Pb2TeS (space group P4/mmm) by rSCAN -> volume of the conventional unit cell 123.7 Å³, number of formula units Z 1
InAl2P2Sb (space group Imm2) by r²SCAN -> volume of the conventional unit cell (Z = 2) 298.0 Å³, volume per atom 24.83 Å³
NaSbF6 (space group R-3) by r²SCAN -> cell volume (hexagonal axes, Z = 3) 364.6 Å³
Pd4Au3Al (space group I4/mmm) by HISS+SOC -> cell volume (16 atoms) 249.4 Å³
TiPdPt2Si3Ge (space group Pm) by GGA-PBEsol -> cell volume (Z = 1) 122.8 Å³, volume per atom 15.35 Å³
Ga2Al (space group P4/mmm) by SOGGA -> unit cell volume 52.16 Å³, number of formula units Z 1, volume per atom 17.39 Å³
CaPt2Ge2 (space group I4/mmm) by DFT-LDA -> volume of the unit cell (Z = 2) 181.7 Å³
GeP (space group R3m) by r2SCAN+D4 -> conventional cell volume (hexagonal axes) 853.4 Å³, number of formula units Z 21